First-principles data

crystal	space group	theory	result
U2Rh2Sn	#127	PET-OMat-S (machine-learned potential)	unit cell volume 206.9 Å³; number of formula units Z 2; volume per atom 20.69 Å³
CdBiO2Cl	#11	MACE-MPA-0+D3(BJ) (machine-learned potential)	unit cell volume 190.8 Å³; number of atoms in the cell 10; volume per atom 19.08 Å³
Al2Zr2Zn	#139	LDA	unit cell volume 173.8 Å³; number of atoms in the cell 10
fluorite-type iron disilicide	-	LDA	unit cell volume 149.2 Å³; number of formula units Z 4